First-principles data

[HSE06] Pt2PdAl (Fmmm), neutral Al-on-Pt antisite (12-fold site), 32-atom cell: DOS within ~0.4 eV of EF = 0.345 states/eV per atom
[r2SCAN] Al3Mn (P4_2/mnm), +0.8% (001) biaxial strain: DOS within ~0.4 eV of EF = 0.187 states/eV per atom, spin polarisation near the Fermi level = 22.40 %, largest single-site spin moment (m_max) = 1.159 μB